First-principles data

sodium niobium oxide (NaNbO₃) [R3c] was studied in DFT-HSE06, where its highest vibration at Γ, without the longitudinal shift, in HSE06 equals 942 cm⁻¹, its strength of the strongest infrared line in HSE06 equals 2662 km/mol per formula unit, its strength per volume of all the infrared lines in HSE06 equals 139.53 km/mol per Å³, its share of the strongest infrared line in the strength of all, in HSE06 equals 32 % and its frequency of the strongest infrared line in HSE06 equals 559 cm⁻¹. lithium copper oxide (LiCuO₂) [I4₁/amd] was studied in DFT-HSE06, where its highest vibration at Γ, without the longitudinal shift, in HSE06 equals 701 cm⁻¹.